{"compound": "B1 Ga1 In1 P3", "space_group": "#156", "method": "PET-OMat-S (machine-learned potential)", "unit cell volume (6 atoms) [Å³]": 116.2}
{"compound": "ScInSe2O8", "space_group": "P-3m1", "method": "MS2", "cell volume V (Z = 1) [Å³]": 205.7}
{"compound": "Gd2 O3", "space_group": "#12", "method": "DFT-r2SCAN", "conventional cell volume [Å³]": 1012, "number of formula units Z": 14, "volume per atom [Å³]": 14.45}
{"compound": "Al1 Ca1 N3 Sn1", "space_group": "#9", "method": "DFT-HSE06", "cell volume V [Å³]": 336.7, "number of formula units Z": 4}
{"compound": "Ni2PtAgCu4", "space_group": "Pmm2", "method": "DFT-r2SCAN", "cell volume (Z = 1) [Å³]": 99.35}
{"compound": "Bi1 O4 Sn1", "space_group": "#119", "method": "DFT-r2SCAN", "cell volume V (12 atoms) [Å³]": 185.7}
{"compound": "As1 Ga1 In1 N1", "space_group": "#156", "method": "r2SCANh", "unit cell volume [Å³]": 226.6, "number of atoms in the cell": 12}
{"compound": "SnGe", "space_group": "F-43m", "method": "GFN1-xTB (tight binding)", "cell volume [Å³]": 226.2, "number of atoms in the cell": 8}